Computed values

Task: estimate the r2SCAN meta-GGA result for ZrTi₄Cu in #123.
Answer: reflectance at 450 nm 49 %, reflectance at 550 nm 62 %, reflectance at 633 nm 62 % and reflectance at 650 nm 62 %

Task: estimate the r2SCAN meta-GGA result for Nb₃In in #63.
Answer: reflectance at 450 nm 54 %, reflectance at 550 nm 55 %, reflectance at 633 nm 58 % and reflectance at 650 nm 58 %

Task: estimate the r2SCAN meta-GGA result for Ba2RhSbO6 in Fm-3m.
Answer: reflectance at 450 nm 21 %, reflectance at 550 nm 20 %, reflectance at 633 nm 18 % and reflectance at 650 nm 17 %

Q: What does r2SCAN meta-GGA give for TbPdAs in Pnma?
A: The reflectance at 450 nm is 45 %, the reflectance at 550 nm is 47 %, the reflectance at 633 nm is 47 % and the reflectance at 650 nm is 47 %.

Task: estimate the r2SCAN meta-GGA result for MgTiNiZn in F-43m.
Answer: reflectance at 450 nm 50 %, reflectance at 550 nm 51 %, reflectance at 633 nm 50 % and reflectance at 650 nm 51 %

Q: What does r2SCAN meta-GGA give for La₈Cu₂In in #12?
A: The reflectance at 450 nm is 62 %, the reflectance at 550 nm is 67 %, the reflectance at 633 nm is 66 % and the reflectance at 650 nm is 66 %.

Task: estimate the r2SCAN meta-GGA result for Sc₈GeTe₄Se₃ in #166.
Answer: reflectance at 450 nm 26 %, reflectance at 550 nm 32 %, reflectance at 633 nm 32 % and reflectance at 650 nm 32 %

Task: estimate the r2SCAN meta-GGA result for CeMgTl in #189.
Answer: reflectance at 450 nm 55 %, reflectance at 550 nm 60 %, reflectance at 633 nm 60 % and reflectance at 650 nm 60 %

Q: What does r2SCAN meta-GGA give for Sr₂MgAg₄Zn₃ in #115?
A: The reflectance at 450 nm is 78 %, the reflectance at 550 nm is 80 %, the reflectance at 633 nm is 81 % and the reflectance at 650 nm is 81 %.

Q: What does r2SCAN meta-GGA give for TiPd₄Zn₂In in #123?
A: The reflectance at 450 nm is 50 %, the reflectance at 550 nm is 56 %, the reflectance at 633 nm is 54 % and the reflectance at 650 nm is 53 %.

Q: What does r2SCAN meta-GGA give for SrRhZn2Ga in P4/mmm?
A: The reflectance at 450 nm is 47 %, the reflectance at 550 nm is 40 %, the reflectance at 633 nm is 39 % and the reflectance at 650 nm is 39 %.

Task: estimate the r2SCAN meta-GGA result for Hf₂Pt₃ in #139.
Answer: reflectance at 450 nm 39 %, reflectance at 550 nm 36 %, reflectance at 633 nm 31 % and reflectance at 650 nm 31 %

Q: What does r2SCAN meta-GGA give for Sm₂Pd₂Pb in #127?
A: The reflectance at 450 nm is 52 %, the reflectance at 550 nm is 46 %, the reflectance at 633 nm is 48 % and the reflectance at 650 nm is 49 %.

Task: estimate the r2SCAN meta-GGA result for Sc₃Zr in #194.
Answer: reflectance at 450 nm 59 %, reflectance at 550 nm 56 %, reflectance at 633 nm 56 % and reflectance at 650 nm 55 %

Task: estimate the r2SCAN meta-GGA result for Sr2CuGa3Sn4 in P-4m2.
Answer: reflectance at 450 nm 58 %, reflectance at 550 nm 61 %, reflectance at 633 nm 61 % and reflectance at 650 nm 60 %

Q: What does r2SCAN meta-GGA give for MgPd4 in I4/m?
A: The reflectance at 450 nm is 56 %, the reflectance at 550 nm is 60 %, the reflectance at 633 nm is 64 % and the reflectance at 650 nm is 64 %.